We ran GGA-PBEsol on tetragonal As4 Ga1 In4 Sb1 (I-4m2) (+0.75% equibiaxial strain in (001)) and found that its lowest optical-branch frequency at the BZ center (negative for an imaginary mode) is 34.38 cm^-1.

When monoclinic Br3 Cd2 Cl3 (C2) (at 0.5 gigapascals) is calculated with GGA-PBEsol, the lowest optical-branch frequency at the BZ center (negative for an imaginary mode) is 33.52 cm^-1, the average ε<sub>∞</sub> is 3.775 and the directionally averaged long-wavelength refractive index is 1.943.

When monoclinic As1 Bi1 La3 Sb1 (C2/c) (at 1.5 gigapascals) is calculated with GGA-PBEsol, the lowest optical-branch frequency at the BZ center (negative for an imaginary mode) is 62.70 cm^-1.

When Ga4As2BiP (I-4) (+0.8% biaxial strain in the (110) plane) is calculated with r²SCAN, the lowest optical-branch frequency at the BZ center (negative for an imaginary mode) is 66.62 cm^-1.

When hexagonal C1 Ti2 V1 (P6<sub>3</sub>/mmc) is calculated with GGA-PBEsol, the lowest optical-branch frequency at the BZ center (negative for an imaginary mode) is 42.23 cm^-1.

We ran r²SCAN on orthorhombic Br3 Cs1 K2 (Immm) and found that its lowest optical-branch frequency at the BZ center (negative for an imaginary mode) is 41.78 cm^-1, its average ε<sub>∞</sub> is 2.449 and its directionally averaged long-wavelength refractive index is 1.565.

We ran PET-OMat-S (machine-learned potential) on anatase-type SnO<sub>2</sub> and found that its lowest optical-branch frequency at the BZ center (negative for an imaginary mode) is 139.4 cm^-1.

We ran GGA-PBEsol on orthorhombic Be1 Se2 Zn1 (Pmc2<sub>1</sub>) and found that its lowest optical-branch frequency at the BZ center (negative for an imaginary mode) is 60.12 cm^-1.

We ran r²SCAN on tetragonal Al1 Cd2 K1 Se4 (I-4) (at 2 gigapascals) and found that its lowest optical-branch frequency at the BZ center (negative for an imaginary mode) is 23.83 cm^-1, its average ε<sub>∞</sub> is 5.227 and its directionally averaged long-wavelength refractive index is 2.286.

When hexagonal Hf1 Se1 (P-6m2) is calculated with BEEF-vdW, the lowest optical-branch frequency at the BZ center (negative for an imaginary mode) is 204.8 cm^-1.

When rhombohedral In1 Lu1 Se2 (R3m) (+0.5% equibiaxial strain in (0001)) is calculated with r²SCAN, the lowest optical-branch frequency at the BZ center (negative for an imaginary mode) is 37.28 cm^-1.

We ran HSE on Na2LiRhH6 (P-3m1) (+1.6% biaxial strain in the (0001) plane) (remark: doubtful) and found that its lowest optical-branch frequency at the BZ center (negative for an imaginary mode) is -58.95 cm^-1.

When ZnTe (P6422) (+1.5% uniaxial strain along [0001]) is calculated with PET-MAD-S 1.6 (machine-learned potential), the lowest optical-branch frequency at the BZ center (negative for an imaginary mode) is 53.22 cm^-1.

When Rh2Al2Sn (P-3m1) (on the lattice of Rh2In2Sn) is calculated with PET-OMat-S (machine-learned potential), the lowest optical-branch frequency at the BZ center (negative for an imaginary mode) is 85.78 cm^-1.

We ran MACE-MPA-0 (machine-learned potential) on Fe3PbSn2 (P6/mmm) (remark: not the ground state) and found that its lowest optical-branch frequency at the BZ center (negative for an imaginary mode) is 66.66 cm^-1.

When rhombohedral Al1 As4 B1 In2 (R3m) is calculated with GGA-PBEsol, the lowest optical-branch frequency at the BZ center (negative for an imaginary mode) is 37.08 cm^-1.